DFT results

SrNpO3 [Imma] by r²SCAN => magnetic moment 0.0 μB per atom